DFT results

crystal	symmetry	theory	average distance from the Sb site to its 3 nearest neighbors [angstrom]
monoclinic ScSb₂S₄Br	C2/m, monoclinic	HSE06 hybrid DFT	2.554